Formula, Functional, Remark, Result
Nb2B3(010) on top of Al(100), r²SCAN+rVV10, -, work of interfacial separation 3.33 J/m²; minimum atom–atom distance between film and substrate 2.65 Å; contact potential across the interface -0.0822 eV
LaRhO3(110) on top of BaCu2O2(100), r²SCAN+rVV10, -, work of interfacial separation 1.59 J/m²; minimum atom–atom distance between film and substrate 1.97 Å; interfacial dipole 0.40 eV
Co2FeAl(110) on top of Au(110), r²SCAN+rVV10, -, work of interfacial separation 3.17 J/m²; minimum atom–atom distance between film and substrate 2.56 Å; contact potential across the interface -0.244 eV
MgO(001) covered by CuPd(110), r²SCAN+rVV10, this method failed a lab check: a work of adhesion's change between two substrates, work of separation (WoS) 1.05 J/m²; work of adhesion Wad (at most 2γ_metal) 1.05 J/m²; angle of contact 118 deg
PbF2(111) on top of InSe(0001) (P-6m2), r²SCAN+rVV10, -, work of interfacial separation 0.331 J/m²; minimum atom–atom distance between film and substrate 3.38 Å; interfacial dipole 0.134 eV
LaMg(100) on top of ThCu2P2(0001), r²SCAN+rVV10, this method failed a lab check: work of separation, work of interfacial separation 2.08 J/m²
BeSiN2(120) on top of InS(010), r²SCAN+rVV10, -, work of interfacial separation 1.98 J/m²; minimum atom–atom distance between film and substrate 2.15 Å; interfacial dipole -1.13 eV
Pnnm NiSb2(110) on Fd-3m ScNi2(110), r²SCAN+rVV10, -, work of interfacial separation 3.06 J/m²; minimum atom–atom distance between film and substrate 2.23 Å; contact potential across the interface 0.48 eV
CaF2(110) on top of NdAlO3(10-14), r²SCAN+rVV10, -, work of interfacial separation 1.05 J/m²; minimum atom–atom distance between film and substrate 2.25 Å; interfacial dipole -1.95 eV
MgAu(111) on top of La3TaO7(110), r²SCAN+rVV10, this method failed a lab check: work of separation, work of interfacial separation 1.40 J/m²
P63/mmc Nb4AlC3(0001) on P31c Si3N4(10-10), r²SCAN+rVV10, this method failed a lab check: work of separation, work of interfacial separation 3.36 J/m²
CaF2(110) covered by Au(111), r²SCAN+rVV10, this method failed a lab check: a work of adhesion's change between two substrates, work of separation (WoS) 0.48 J/m²; work of adhesion Wad (at most 2γ_metal) 0.48 J/m²; angle of contact 128 deg
InGaP2(100) [zincblende (110)] on top of CsAu(100), r²SCAN+rVV10, -, work of interfacial separation 1.03 J/m²; minimum atom–atom distance between film and substrate 2.51 Å; interfacial dipole 0.77 eV
trigonal La2O3(0001) on top of WSe2(0001), r²SCAN+rVV10, -, work of interfacial separation 0.35 J/m²; minimum atom–atom distance between film and substrate 3.13 Å; interfacial dipole 0.01 eV
P63/mmc MoS2(0001) on P4/nmm LaSF(001), r²SCAN+rVV10, -, work of interfacial separation 0.303 J/m²; minimum atom–atom distance between film and substrate 3.45 Å; interfacial dipole -0.0894 eV
Pt(100) on top of SrSe(100), r²SCAN+rVV10, this method failed a lab check: work of separation, work of interfacial separation 1.62 J/m²
La2SiO5(100) covered by Rh(111), r²SCAN+rVV10, this method failed a lab check: a work of adhesion's change between two substrates, work of separation (WoS) 1.18 J/m²; work of adhesion Wad (at most 2γ_metal) 1.18 J/m²; angle of contact 124 deg
CoPt(100) on top of Bi2Se3O10(100), r²SCAN+rVV10, this method failed a lab check: work of separation, work of interfacial separation 1.88 J/m²
"P4mm BaTiO3(100) on P4/nmm LaOF(001), fit 4", r²SCAN+rVV10, -, work of interfacial separation 1.35 J/m²; minimum atom–atom distance between film and substrate 1.99 Å; interfacial dipole -0.0242 eV
"SiO2(001) (P4_12_12) on top of Ge(111), fit 2", r²SCAN+rVV10, -, work of interfacial separation 1.54 J/m²; minimum atom–atom distance between film and substrate 1.77 Å; interfacial dipole 4.06 eV
NiFe2O4(100) [spinel (110)] on top of GaAs(110), r²SCAN+rVV10, -, work of interfacial separation 1.42 J/m²; minimum atom–atom distance between film and substrate 1.93 Å; interfacial dipole 0.23 eV
ZnTe(110) on top of InAs(110), r²SCAN+rVV10, -, work of interfacial separation 1.11 J/m²; minimum atom–atom distance between film and substrate 2.42 Å; interfacial dipole 0.0911 eV
KErS2(0001) on top of cubic HfO2(111), r²SCAN+rVV10, -, work of interfacial separation 0.20 J/m²; minimum atom–atom distance between film and substrate 2.81 Å; interfacial dipole -0.48 eV
La2Hf2O7(110) on top of Ca3WO6(010), r²SCAN+rVV10, -, work of interfacial separation 1.04 J/m²; minimum atom–atom distance between film and substrate 2.01 Å; interfacial dipole -0.30 eV